Computed values

[r²SCAN] Zn2NiTi (I4/mmm, No. 139): energy above the convex hull = 29 meV/atom, cohesive energy Ec = 3.37 eV per atom, density of states at the Fermi level = 0.45 per eV per atom, band-structure Sommerfeld coefficient γ_band = 4.28 mJ/(mol K²), density = 7.35 g/cm³
[r²SCAN] AlGaNi2Co2Ti2 (P-4m2, No. 115): energy above the convex hull = 0.0 meV/atom, cohesive energy Ec = 4.90 eV per atom, density of states at the Fermi level = 0.21 per eV per atom, band-structure Sommerfeld coefficient γ_band = 3.92 mJ/(mol K²), density = 7.09 g/cm³
[r²SCAN] WYN3 (R3c, No. 161): CV at 50 K = 16.5 J/(mol K), CV at 100 K = 41.5 J/(mol K), CV at 200 K = 74.5 J/(mol K), CV at 298 K = 93.0 J/(mol K), CV at 600 K = 114.0 J/(mol K), CV at 1000 K = 120.5 J/(mol K)
[PBEsol+DMFT] MgTi2Pt3 (P4/mmm): linear specific heat coefficient γ = 16.644 mJ/(mol K²)
[PBEsol+DMFT] InTiSeS (R3m, No. 160): linear specific heat coefficient γ = 7.124 mJ/(mol K²)
[r²SCAN] RhTiMg (P4/nmm, No. 129): energy above the convex hull = 0.0 meV/atom, cohesive energy Ec = 4.55 eV per atom, density of states at the Fermi level = 0.50 per eV per atom, band-structure Sommerfeld coefficient γ_band = 3.54 mJ/(mol K²), density = 5.97 g/cm³
[r²SCAN] Y5CuSe4 (C2/m): energy above the convex hull = 18 meV/atom, cohesive energy Ec = 5.15 eV per atom, density of states at the Fermi level = 0.37 per eV per atom, band-structure Sommerfeld coefficient γ_band = 8.8 mJ/(mol K²), density = 5.70 g/cm³
[PBEsol+DMFT] NiSi2 (Fm-3m), +3% uniaxial strain along [110]: linear specific heat coefficient γ = 2.118 mJ/(mol K²)